Computed values

With HSE, we obtain for Sr2Ba2Se3Te (Pmmm, no. 47) ((001) plane strained biaxially by +2%) a mean atomic volume of 36.6 Å³ per atom. With r²SCAN, we obtain for FeCe8S17 (C2/m, no. 12) a largest local spin moment inside an integration sphere of 3.59 Bohr magnetons. Calculations on SiSe2 (P21/c) with HSE yield a calculated direct gap E_g^dir of 3.29 eV. Calculations on Ta2K3AsSe11 (Cc, no. 9) with r2SCAN+rVV10 yield an effective mass of electrons at an angle of 7° to [10−1] of 0.56 mₑ, an effective mass of electrons at an angle of 16° to [101] of 2.5 mₑ and an electron effective mass along [010] of 5.8 mₑ. With r²SCAN, we obtain for NbZr2Mg (P4/mmm, no. 123) (remark: metallic, and in good metals electrons carry most of the heat) a bulk/shear modulus ratio of 2.46, a speed of longitudinal sound waves of 4.56 km s⁻¹, a sound velocity v_T (shear mode) of 2.34 km s⁻¹, a mean sound speed of 2.62 km s⁻¹, a θ_D of 281 K and a minimum lattice thermal conductivity of 0.67 W/(m K). Calculations on Ni2RbS3 (R-3m, no. 166) with r²SCAN yield a magnitude of the S quadrupole coupling constant of 6.57 MHz and a highest zero-field quadrupole resonance frequency of the S nuclei of 3.48 MHz. With SOGGA, we obtain for V2KBr6 (P-31m, no. 162) (ISPIN = 1) a density of electronic states g(E) within roughly 0.4 eV on either side of the Fermi level of 1.287 states/eV per atom. Calculations on YBiRu2O7 (Imma) with r2SCAN shifted to the HSE06 gap yield a calculated absorption onset energy minus bandgap of 0.15 eV, a direct absorption onset at α = 10 μm⁻¹ of 1.58 eV, a 589 nm absorption coefficient due to k-conserving transitions of 33 per μm and a photovoltaic efficiency limit of a 0.5 μm film from direct optical transitions of 27.5 %. With r²SCAN, we obtain for CoPdSb4 (P2/m) an electron occupation of the 5p subshell per antimony atom of 3.3 and an antimony 5p band centre (filled states only, Fermi level at zero) of -3.15 eV. Calculations on Fm-3m Cu(100) on I23 Bi12GeO20(100), fit 2 with r2SCAN+rVV10 (remark: this method failed a lab check: work of separation) yield a work of separation per unit area of 1.05 J m-2. With PET-OMat-S (machine-learned potential), we obtain for Sc5Co4Fe (P4/mmm) a lowest Γ-point phonon frequency excluding acoustic modes (imaginary reported as negative) of 59.15 cm-1. With HSE, we obtain for Mn2Ca2O5 (Cm, no. 8) a largest sphere-integrated Mn moment magnitude of 3.91 Bohr magnetons. With HSE, we obtain for the Al-Si pair (AlGe–SiGe) in rutile germanium oxide a magnetic moment (q = 0) of 1 Bohr magnetons and a magnetic moment (q = -1) of 0 Bohr magnetons. With r2SCAN+U, we obtain for Ce2BaO4 (Pnma, no. 62) (at 300 kelvin) a cubic anharmonicity of the forces at classical thermal amplitudes as a percentage of the harmonic term of 16, a four-phonon percentage of the total scattering rate of heat-carrying phonons of 11 and a percentage of lattice thermal conductivity from wave-like tunnelling of 15. Calculations on rhombohedral lanthanum aluminum oxide (R-3c, no. 167) (strained +1.5% in shear between [1-100] and [11-20]) with r2SCAN+SOC yield a calculated smallest direct gap of 4.221 eV. In the lab, unstrained LaAlO3 (perovskite, R-3c) shows a band gap of 5.6 eV. Calculations on AlIn5N4Sb2 (P3m1, no. 156) with OFR2 (remark: doubtful: it includes the strain energy of another functional's geometry) yield a formation enthalpy of -0.16 eV atom⁻¹.